zincblende CoO (start: HSE06) was studied in DFT (HSE06), where its energy gap Eg of the HSE06 starting point for one-shot GW equals 2.35 eV.